Calculated properties

α-germanium(II) telluride was studied in vdW-DF3-opt2, where its volume of the conventional unit cell (hexagonal axes, Z = 3) equals 164.4 Å³.
Within MACE-MPA-0 (machine-learned potential), orthorhombic ordered Cd0.5Mg0.5SnO2 (space group Imm2) is found to have a unit cell volume of 284.4 Å³ and a number of atoms in the cell of 16.
tetragonal Zr4WN4 (space group I4/m) was studied in DFT (PBEsol), where its conventional cell volume (18 atoms) equals 223.4 Å³.
Within bond-order (force field), monoclinic ZnCdTe2 (space group Pm) is found to have a cell volume of 122.4 Å³ and a number of formula units Z of 1.
tetragonal SnSi2Ge3 (space group I-4m2) was studied in r2SCAN meta-GGA, where its unit cell volume equals 282.6 Å³ and its number of atoms in the cell equals 12.
Within r2SCAN+rVV10, rhombohedral C (carbon) (space group R-3m) is found to have a cell volume V (hexagonal axes) of 107.9 Å³ and a number of atoms in the cell of 12.
monoclinic BaMg2Zn2 (space group C2/m) was studied in r2SCAN meta-GGA, where its conventional cell volume (10 atoms) equals 272.9 Å³ and its volume per atom equals 27.29 Å³.
Within r2SCAN meta-GGA, TaGeAs (space group P4/nmm) is found to have a conventional cell volume (6 atoms) of 101.6 Å³.
MgSnF6 (space group Fm-3m) was studied in r2SCAN+rVV10+SOC, where its conventional cell volume (32 atoms) equals 484.6 Å³.
rhombohedral trinickel disulphide was studied in DFT (PBE), where its cell volume (hexagonal axes) equals 202.5 Å³ and its number of formula units Z equals 3.
Within DFT (PBEsol), rock-salt strontium monosulfide (space group Fm-3m) is found to have a cell volume V (8 atoms) of 212.6 Å³.
Within mBEEF, rhombohedral NaMgZnBO3Br2 (space group R3) is found to have a unit cell volume (hexagonal axes) of 573.9 Å³ and a number of atoms in the cell of 27.